First-principles data

r2SCAN run on hexagonal FePt5 (P-62m, no. 189) finished: σ_abs/V for a small spherical nanoparticle in water at λ = 400–700 nm = 13 μm²/μm³, σ_abs/V for a small spherical nanoparticle in water at λ = 700–1350 nm = 2.8 μm²/μm³
r²SCAN+rVV10 run on CuInBr4 (P-42c) finished: mean Bader atomic volume of copper = 15.6 Å3, mean Bader atomic volume of indium = 19.1 Å3, mean Bader atomic volume of bromine = 35.7 Å3